Calculated properties

Task: estimate the r2SCAN+rVV10 with HSE06 band edges result for P63/mmc Ti2AlN(0001) on P63/mmc LiO(0001) (remark: this method failed a lab check: a barrier's change between two metals on one substrate).
Answer: n-type barrier height 3.19 eV and p-type barrier height 1.17 eV

Q: What does r2SCAN with HSE06 band edges give for the H-terminated diamond(111)/HfN interface (remark: this method failed its lab check)?
A: The n-type barrier height is 4.26 eV and the p-type barrier height is 1.04 eV.

Q: What does r2SCAN+rVV10 with HSE06 band edges give for an YAg(100) (Pm-3m) contact to Mg2PN3(100) (Cmc21) (remark: this method failed a lab check: a barrier's change between two metals on one substrate)?
A: The n-type barrier height is 2.26 eV and the p-type barrier height is 2.89 eV.

Task: estimate the r2SCAN+rVV10 with HSE06 band edges result for Fm-3m AcH2(111) on Fm-3m NaBr(100), fit 3 (remark: this method failed a lab check: a barrier's change between two metals on one substrate).
Answer: n-type barrier height 0.577 eV and p-type barrier height 4.76 eV

Task: estimate the r2SCAN with HSE06 band edges result for the InAs(110)/ZrSi2 interface (remark: this method failed a lab check: a barrier's change between two contacts on one III–V crystal; this method failed a lab check: a barrier's change between two nitrides or other such compounds on Si or Ge).
Answer: n-type barrier height -0.207 eV and p-type barrier height 0.456 eV

Q: What does r2SCAN+rVV10 with HSE06 band edges give for a NdSe(100) (Fm-3m) contact to Ag2BaS2(10-11) (P-3m1) (remark: this method failed a lab check: a barrier's change between two metals on one substrate; 4f levels left out)?
A: The n-type barrier height is -0.22 eV and the p-type barrier height is 2.21 eV.

Task: estimate the r2SCAN+rVV10 with HSE06 band edges result for a Co2FeAl(100) (Fm-3m) contact to Al2O3(100) (C2/m) (remark: this method failed a lab check: a barrier's change between two metals on one substrate).
Answer: n-type barrier height 1.84 eV and p-type barrier height 4.80 eV

Task: estimate the r2SCAN with HSE06 band edges result for the InGaAs2(001)/LaCu2 interface (remark: this method failed its lab check).
Answer: n-type barrier height -0.21 eV and p-type barrier height 0.73 eV

Q: What does r2SCAN+rVV10 with HSE06 band edges give for C2/m Nb2Se(001) on P-3m1 BaMg2As2(10-11) (remark: this method failed a lab check: a barrier's change between two metals on one substrate)?
A: The n-type barrier height is 0.854 eV and the p-type barrier height is 0.720 eV.

Q: What does r2SCAN+rVV10 with HSE06 band edges give for a Cr(100) (Im-3m) contact to MgO(100) (Fm-3m), coincidence cell 2 (remark: this method failed a lab check: a barrier's change between two metals on one substrate)?
A: The n-type barrier height is 2.15 eV and the p-type barrier height is 4.55 eV.

Q: What does r2SCAN+rVV10 with HSE06 band edges give for Fm-3m Co2MnSn(100) on F-43m AlAs(100), fit 2 (remark: this method failed a lab check: a barrier's change between two metals on one substrate)?
A: The n-type barrier height is 0.0594 eV and the p-type barrier height is 1.92 eV.

Q: What does r2SCAN+rVV10 with HSE06 band edges give for the BeAl2O4(100)/Nb(110) interface?
A: The n-type barrier height is 4.28 eV.